First-principles data

With r²SCAN+rVV10, we obtain for RuC4O4I2 (C2/c, monoclinic) a per-atom electron population of the occupied I(5p) states of 5.4 and a centroid of the occupied I 5p PDOS (E_VBM = 0) of -0.82 eV.
With r²SCAN, we obtain for Fe6ZnGe6 (P6/mmm, hexagonal) a per-atom electron population of the occupied Fe(3d) states of 6.8, an EF-referenced center of mass of the occupied Fe 3d partial DOS of -2.94 eV, a per-atom electron population of the occupied Zn(3d) states of 10, an EF-referenced center of mass of the occupied Zn 3d partial DOS of -7.81 eV, a per-atom electron population of the occupied Ge(4s) states of 1.5 and an EF-referenced center of mass of the occupied Ge 4s partial DOS of -9.21 eV.